According to r2SCANh, Na2W2O7 (space group Cmc21) has an energy of formation of -2.30 eV per atom. When Na2W2O7 (Cmce) is measured, the formation enthalpy is -574.8 kcal/mol (298 K).

At the r²SCAN level, LaSc2Se4 (space group Cmcm) shows an energy of formation of -2.09 eV per atom.